{"compound": "NbSn3", "space_group": "P42/mnm", "system": "(111) surface", "method": "DFT (r2SCAN)", "adsorption energy of intact NH3 (r²SCAN) [eV]": -1.20}
{"compound": "RuTl2Br2F4", "space_group": "P-1", "method": "DFT (r2SCAN)", "minimum Ru–F interatomic distance [Å]": 1.89, "minimum Ru–Br interatomic distance [Å]": 2.50, "minimum Tl–F interatomic distance [Å]": 2.66}
{"compound": "Zn17Lu2", "space_group": "R-3m", "method": "DFT (r2SCAN)", "electric field gradient (EFG) V_zz at lutetium nuclei [×10²¹ V/m²]": 0.32, "lutetium electric field gradient (EFG) asymmetry parameter": 0.00, "magnitude of C_Q(Lu) [MHz]": 26.6, "highest nuclear quadrupole resonance frequency of lutetium [MHz]": 5.70}
{"compound": "TlPdLa", "space_group": "P-62m", "method": "DFT (r2SCAN)", "plasma frequency along the a axis [eV]": 2.8, "Drude plasma energy ħω_p in the c direction [eV]": 4.0}
{"compound": "RhCuLi2O4", "space_group": "P2/m", "method": "DFT (r2SCAN)", "magnetic ordering (Curie) temperature [K]": 138, "T_MF [K]": 373, "paramagnetic Curie–Weiss temperature [K]": 231, "bandwidth of the spin-wave dispersion [meV]": 605}
{"compound": "AlMnFe2", "space_group": "F-43m", "method": "DFT (r2SCAN)", "electron occupation of the 3d subshell per iron atom": 6.8, "mean energy of the filled iron 3d states measured from the Fermi level [eV]": -2.30, "electron occupation of the 3d subshell per manganese atom": 5.8, "mean energy of the filled manganese 3d states measured from the Fermi level [eV]": -2.51, "electron occupation of the 3p subshell per aluminum atom": 2.8, "mean energy of the filled aluminum 3p states measured from the Fermi level [eV]": -3.48}
{"compound": "Ba2Pd4Ge3Bi", "space_group": "P-4m2", "method": "DFT (r2SCAN)", "N(E_F) with SOC [per eV per atom]": 0.51}
{"compound": "BaB2S4", "space_group": "P21/c", "method": "DFT (r2SCAN)", "electric field gradient (EFG) V_zz at barium nuclei [×10²¹ V/m²]": -5.69, "barium electric field gradient (EFG) asymmetry parameter": 0.78, "magnitude of C_Q(Ba) [MHz]": 32.5, "highest nuclear quadrupole resonance frequency of barium [MHz]": 17.8}